Compound; Symmetry; Case; Functional; Remark; Energy relative to the ordered P4/mmm structure [meV/atom]
TaNb2Mn3; I4/mmm, No. 139; ordered, space group I4/mmm, 56% unlike pairs; MS-PBEl; doubtful: it includes the strain energy of another functional's geometry; 0.153